Simulation summary

zinc telluride, interstitial W (W(i)) diffusion, q=0, unpaired electrons: 4 | RPA+ on HSE06's orbitals (remark: The search reached its limit of time before it had tried every likely hop, so a lower path is likelier than usual; this method missed its lab check) | migration barrier (in all three dimensions) 0.77 eV
fergusonite lutetium niobate in C2/c, vacancy-mediated Lu self-diffusion, ion charge: 3, path: the easiest | r²SCAN on a learned potential's paths | migration barrier 3.31 eV
α-quartz silica, interstitial S (S(i)) diffusion, q=-2 | DFT-HSE06 (remark: this method missed its lab check) | migration barrier (along [0 0 1]) 0.51 eV
TiO2, Si migration by the vacancy mechanism, anatase, on Ti's site, paired with a vacancy of Ti, charge -4 | RPA+ on HSE06's orbitals (remark: this method missed its lab check) | migration barrier (along [1 0 0]) 2.25 eV
rutile tin dioxide, interstitial Ar (Ar(i)) diffusion, q=0 | DFT-r2SCAN (remark: this method missed its lab check) | migration barrier (along [0 0 1]) 0.24 eV
bixbyite indium oxide, interstitial Pt (Pt(i)) diffusion, q=+2 | CCSD(T) embedded in RPA+ (remark: r2SCAN's barrier changed by +0.32 eV from the smaller supercell to the larger, so it may not be converged in the cell's size; r2SCAN's value in the smaller cell, where this and the later corrections are taken, differs from the larger cell's by 0.32 eV; In earlier runs, with structures that HSE06 relaxed itself, its barrier was 1.31 eV, so r2SCAN's may not suit this or the later methods; The program warned of embedding_open_shell_cut; this method missed its lab check) | migration barrier (in all three dimensions) 1.29 eV
silicon, interstitial Hf (Hf(i)) diffusion, q=0, unpaired electrons: 2 | DFT-r2SCAN (remark: If the spin changes on the way, to 0 unpaired electrons, the barrier in HSE06 could be as low as 2.17 eV) | migration barrier (in all three dimensions) 2.26 eV
gallium arsenide, interstitial Be (Be(i)) diffusion, q=+2 | DFT-r2SCAN | migration barrier (in all three dimensions) 0.73 eV
germanium, interstitial W (W(i)) diffusion, q=0 | DFT-r2SCAN (remark: At the highest saddle the closed shell isn't the lowest electronic state; If the spin changes on the way, to 2 unpaired electrons, the barrier in r2SCAN in the smaller cell could be as low as 0.76 eV; If the spin changes on the way, to 4 unpaired electrons, the barrier in r2SCAN in the smaller cell could be as low as 0.84 eV) | migration barrier (in all three dimensions) 1.14 eV
β-gallium oxide, interstitial N (N(i)) diffusion, q=+3 | DFT-HSE06 (remark: this method missed its lab check) | migration barrier (along [0 1 0]) 0.65 eV
BN, Si migration by the interstitial mechanism, zinc-blende, charge +2 | RPA+ on HSE06's orbitals (remark: this method missed its lab check) | migration barrier (in all three dimensions) 4.53 eV
magnesium oxide, Cd–vacancy pair moving on the Mg sublattice, q=-2 | DFT-r2SCAN | migration barrier (in all three dimensions) 2.07 eV | top of the highest hop in which the guest moves 1.53 eV
orthorhombic yttrium fluoride, interstitial Ge (Ge(i)) diffusion, q=+4 | DFT-r2SCAN | migration barrier (along [0 1 0]) 1.97 eV | upper bound on the migration barrier (in all three dimensions) 2.41 eV
SiC, Pt migration by the interstitial mechanism, 3C, charge +2 | CCSD(T) embedded in RPA+ (remark: r2SCAN's value in the smaller cell, where this and the later corrections are taken, differs from the larger cell's by 0.27 eV; The region's orbitals weren't clearly set apart from the rest in both structures, so the two regions may not be alike; this method missed its lab check) | migration barrier (in all three dimensions) 2.00 eV
GaN, Ge migration by the interstitial mechanism, wurtzite, charge +2 | DFT-HSE06 (remark: this method missed its lab check) | migration barrier (within the (0 0 1) plane) 0.85 eV
pyrochlore Lu2Ru2O7, vacancy-mediated O self-diffusion, ion charge: -2, path: the easiest | r²SCAN on a learned potential's paths | migration barrier 0.74 eV